DFT results

Formula; Symmetry; System; Theory; Remark; avg. distance from Ni to its 8 NNs [angstrom]
Zr8MnNi; C2/m; 2 + 2 superlattice; DFT-r2SCAN; doubtful: the cells may differ in a second way, such as a distortion that only some of them made, so their differences needn't come from the stated change; 2.812